Computed values

Crystal	Symmetry	Theory	Remark	Total spin moment [μB per formula unit]
barium gold indium oxide BaAuInO4	P4/nmm	DFT (r2SCAN)	-	0.00
strontium copper oxide Sr3Cu2O4	C2/m	DFT (r2SCAN)	-	0.00
V3SeI7	P3m1	r2SCAN+rVV10	-	6.00
SbTeSe4	P2/m	optB86b-vdW	-	0.00
intermetallic SrCaNi	P21/m	r2SCAN+rVV10	-	0.00
NiAs-type cobalt arsenide	-	DFT (r2SCAN)	-	0.00
Ba3GeCl2	C2/m	r2SCAN+rVV10	-	0.00
manganese bromide	C2/m	r2SCAN+U	the magnetic order is undecided	3.0
hafnium vanadium oxide HfV4O12	R-3	DFT (r2SCAN)	-	0.00
FeCo4PdPt5Cu	Pm	r2SCAN+rVV10	another spin order may be lower	13.69
lanthanum scandium iridium oxide LaScIrO6	C2/m	DFT (r2SCAN)	-	0.00
Sr2RuO6I	P4/nmm	DFT (r2SCAN)	the magnetic order is undecided	1.0
CoN2	Pa-3	DFT (r2SCAN)	-	0.00
Ca2PI	R-3m	r2SCAN+rVV10	-	0.00
intermetallic Y5Rh2Bi	I4/mcm	DFT (r2SCAN)	-	0.42
ThP2O7	P-1	HSEsol	-	0.00
intermetallic NbCo2Ti	Fm-3m	hybrid DFT (HSE06)	-	3.13
rubidium nickel fluoride	Pm-3m	DFT-PBE	-	0.00
intermetallic Fe2Co3MnNi2	Pmmm	DFT-PBEsol	another spin order may be lower	14.14
cesium manganese chloride Cs2Mn2Cl7	Cmmm	r2SCAN+U+rVV10	-	0.00
RhC2O5	Pbam	r2SCAN+rVV10	-	0.00
terbium tantalate	C2/c	DFT (r2SCAN)	other calculations of this phase find no net moment	6.0
francium ruthenium fluoride Fr2RuF6	P-3m1	DFT (r2SCAN)	-	0.00
intermetallic TaRuCoAl9	R3	DFT (r2SCAN)	another spin order may be lower	1.90
NbFe6Pb6	P6/mmm	DFT-PBE	another spin order may be lower	15.11
LiHgPdF6	P42nm	DFT (r2SCAN)	-	1.00
KAlH2F2	P4/mbm	r2SCAN+rVV10	-	0.00
TiVMo2	F-43m	DFT-PBE	-	0.00
aluminum nickel fluoride AlNiF6	R-3	rMS-RPBEl	other calculations of this phase find no net moment	1.00
intermetallic Sc8CoAl2	Immm	DFT (r2SCAN)	-	3.25
intermetallic Mn5FeCo4	P4/mmm	DFT (r2SCAN)	the magnetic order is undecided	18.16
Cs16W7O29	Pm	DFT (r2SCAN)	-	0.00